{"formula": "Hf3ZrO8", "sg": "I-42m", "xc": "DFT (PBEsol)", "B0 [GPa]": 202}